Computed values

hexagonal Ba$_3$IrN$_3$ (space group P6$_3$/m), (0001) surface plane; r2SCAN; adsorption energy of H by r2SCAN: -0.592 eV; adsorption energy of CO by r2SCAN: -2.40 eV; adsorption energy of H less that of CO by r2SCAN: 1.81 eV